Co1 Ga5 La1 Ni1 (space group No. 44) by PET-OMat-S (machine-learned potential) → volume of the conventional unit cell (16 atoms) 276.7 Å³